DFT results

formula & space group & experimental value & functional & result \\
\hline
RbSb4F13 & I4/m, No. 87 & - & HSE06 & theoretical Eg (direct) 6.20 eV; theoretical band gap with SOC 6.05 eV; theoretical SOC-corrected minimum direct gap 6.16 eV \\
SiO2 (silica) & P6_322, No. 182 & SiO2 (amorphous): electron mass 0.5 m_e (film, tunnelling effective mass, thermally grown thin oxide, Fowler-Nordheim tunnelling) & HSE06 & electron effective mass m* 0.57 m_e \\